Calculated properties

When CsCa4P2As in P4/mmm is calculated with MACE-MPA-0 (machine-learned potential), the compression modulus is 21 GPa.

When orthorhombic Ta3W3Mo2 in Immm is calculated with r²SCAN, the compression modulus is 264 GPa.

When monoclinic Sr2BiScO6 in P21/c is calculated with r²SCAN, the compression modulus is 141 GPa.

We ran r²SCAN on tetragonal SrRh2GaSi in P4/nmm and found that its compression modulus is 124 GPa.

When tetragonal MgTi2O4 in I41/a is calculated with r2SCAN+U, the compression modulus is 163 GPa.

When ScPtCuGa in F-43m is calculated with PET-OMat-S (machine-learned potential), the compression modulus is 127 GPa.

We ran r²SCAN on cubic Ho3Ni6Si2 in Im-3m and found that its compression modulus is 133 GPa.

When triclinic C22H24Cd2N10O12S2 in P-1 is calculated with r2SCAN+rVV10, the compression modulus is 13 GPa.

We ran GGA-PBEsol on tetragonal NaBiOTe in P4/nmm and found that its compression modulus is 56 GPa.

When Hf2MoIr in Fm-3m is calculated with r²SCAN, the compression modulus is 201 GPa.

We ran r²SCAN on TiNbMo in P3m1 and found that its compression modulus is 179 GPa.

We ran r²SCAN on tetragonal La2Co3PtAs4 in P-4m2 and found that its compression modulus is 128 GPa.

We ran r²SCAN on BaAg2Al5 in Immm and found that its compression modulus is 71 GPa.

When orthorhombic GdIrGe2 in Immm is calculated with r²SCAN, the compression modulus is 131 GPa.

When hexagonal LaPd2In in P63/mmc is calculated with r2SCAN+rVV10, the compression modulus is 94 GPa.

When hexagonal RbAcS2 in P63/mmc is calculated with HSE, the compression modulus is 35 GPa.

When monoclinic AlGe3C3N in Pm is calculated with LDA, the compression modulus is 195 GPa.

We ran r²SCAN on cubic Sc3GaN in Pm-3m and found that its compression modulus is 119 GPa.

When HgGa2S2 in P-6m2 is calculated with r2SCAN+rVV10, the compression modulus is 30 GPa.

We ran r2SCAN+rVV10 on monoclinic Na6Hf2O7 in C2/c and found that its compression modulus is 94 GPa.

We ran r²SCAN on melilite-type La2Be2GeO7 and found that its compression modulus is 152 GPa.

When triclinic ordered Lu2Se2.5S0.5 in P-1 is calculated with PET-MAD-S 1.6 (machine-learned potential), the compression modulus is 51 GPa.

When Na2HgZnAs2 in P21/m is calculated with r2SCAN+rVV10, the compression modulus is 50 GPa.

We ran r²SCAN on rhombohedral ordered Sc2AgIn0.5Ga0.5 in R-3m and found that its compression modulus is 85 GPa.